Simulation summary

| Formula | Symmetry | Method | Result |
|---|---|---|---|
| Mo3 O8 Zn2 | P6₃mc | vdW-DF3-opt2 | unit cell volume 287.3 Å³; number of formula units Z 2 |
| ordered Ga₀.₅Al₀.₅N | Pmc2₁ | DFT (PBE) | unit cell volume (8 atoms) 89.52 Å³ |
| Tl2ZnBr4 | Fd-3m | r2SCAN+rVV10 | unit cell volume 1922 Å³; number of atoms in the cell 56 |
| ordered Hf₀.₇₅Ti₀.₂₅O₂ | Immm | MACE-MPA-0 (machine-learned potential) | cell volume V 293.1 Å³; number of atoms in the cell 24 |
| B3 Ga2 Hf5 | R-3m | DFT (PBEsol) | conventional cell volume (hexagonal axes, 30 atoms) 491.8 Å³ |
| Fe4BeSi5 | C2/m | DFT (r2SCAN) | cell volume V (Z = 2) 202.4 Å³ |
| I6 Mg1 Zr1 | P-31c | r2SCAN+rVV10 | volume of the conventional unit cell 607.2 Å³; number of formula units Z 2 |
| As1 Bi3 Se2 Te4 | Imm2 | PET-MAD-S 1.6 (machine-learned potential) | unit-cell volume 618.4 Å³; number of formula units Z 2 |
| C3 La4 Th2 | P-3m1 | r2SCAN+rVV10 | unit cell volume (Z = 1) 235.5 Å³ |
| ThSi2-type uranium disilicide | - | AM05 | conventional cell volume 205.4 Å³; number of formula units Z 4; volume per atom 17.12 Å³ |
| Au1 Hf1 | P4/mmm | AM05 | unit cell volume 37.04 Å³; number of formula units Z 1 |
| B1 In5 N6 | P31m | DFT (PBEsol) | volume of the unit cell (Z = 1) 160.1 Å³ |
| As1 Ba3 H3 Mg3 P2 | R3 | DFT (PBEsol) | unit cell volume (hexagonal axes, Z = 3) 741.1 Å³ |
| Mn3 S6 Tl2 | C2/m | DFT (r2SCAN) | volume of the conventional unit cell (22 atoms) 479.8 Å³ |
| Nb5 Ru1 | Cmmm | PET-OMat-S (machine-learned potential) | cell volume (Z = 2) 209.6 Å³ |
| Mo5 Nb1 | Cmmm | DFT (PBEsol) | volume of the unit cell (Z = 2) 187.8 Å³; volume per atom 15.65 Å³ |